{"compound": "cubic SrHg(100) deposited on A15 Nb3Au(100)", "method": "r2SCAN+rVV10", "work of separation (WoS) [J/m²]": 2.36, "minimum atom–atom distance between film and substrate [Å]": 2.68, "work function of SrHg minus that of Nb3Au [eV]": -0.750}
{"compound": "W(110) on RuSi(110) (caesium chloride structure)", "method": "r2SCAN+rVV10", "interfacial cleavage energy [J/m²]": 4.66, "min(W_sep, 2γ_metal) [J/m²]": 4.66, "contact angle [degrees]": 79, "interface distance d_int [Å]": 2.17}
{"compound": "cubic ZnSe(110) deposited on cubic La2Hf2O7(110)", "method": "r2SCAN+rVV10", "work of separation (WoS) [J/m²]": 0.721, "minimum atom–atom distance between film and substrate [Å]": 1.96, "interface dipole [eV]": 1.57}
{"compound": "hexagonal Co(10-10) deposited on rhombohedral InF3(10-14), lattice match 2", "method": "r2SCAN+rVV10", "remark": "this method failed a lab check: work of separation", "work of separation (WoS) [J/m²]": 1.61}